At the vdW-DF3-opt2 level, Fe2 Ta1 (P6_3/mmc) shows a total spin moment of 0.43 μB per formula unit.